Calculated properties

compound; symmetry; functional; remark; result
KB3S5; P1; PET-OMat-S (machine-learned potential); -; "cell volume 197.5 Å³; number of atoms in the cell 9"
Hf2Pt2Se7Te; Pm; rVV10; -; "unit cell volume 294.6 Å³; number of formula units Z 1"
Bi2InTe4Cl; C2/m; r²SCAN; -; unit cell volume (16 atoms) 545.2 Å³
Y2Th2SbAs3; R-3m; r²SCAN; -; "cell volume V (hexagonal axes) 652.3 Å³; number of atoms in the cell 24"
FeMo3Al2; P3m1; EAM (force field); not the ground state; "cell volume 94.33 Å³; number of formula units Z 1; volume per atom 15.72 Å³"
zincblende SnGe; -; r²SCAN; -; "unit cell volume 230.2 Å³; number of formula units Z 4; volume per atom 28.78 Å³"
ScCrTeO6; P-31c; HSE; -; volume of the unit cell (Z = 2) 200.3 Å³
SnSiSe3; C2/m; r2SCAN+rVV10; -; "unit cell volume 530.4 Å³; number of formula units Z 4"
HfSn2SiO8; Pmm2; GGA-PBEsol; -; "unit cell volume 268.3 Å³; number of atoms in the cell 24; volume per atom 11.18 Å³"
tetradymite-type Bi2Te2Se; R-3m; r2SCAN+rVV10; -; "volume of the unit cell (hexagonal axes) 495.9 Å³; number of formula units Z 3"
YNi2Zn3; P6/mmm; DFT-LDA; -; "unit cell volume 85.86 Å³; number of formula units Z 1"
HfP2O6F2; P-3m1; r2SCAN+D3(BJ); -; volume of the conventional unit cell (Z = 1) 149.0 Å³
Pb2OF2; P42/nmc; r2SCAN+rVV10; -; volume of the conventional unit cell (20 atoms) 372.6 Å³
zeta′-Au5Sn; -; r²SCAN; -; conventional cell volume (hexagonal axes, Z = 3) 331.0 Å³
Mg2Co3Fe3C2; P-4m2; r²SCAN; -; "volume of the unit cell 112.9 Å³; number of atoms in the cell 10"
Ca7Ag24BeF48; Cm; r²SCAN; -; unit cell volume (Z = 2) 2477 Å³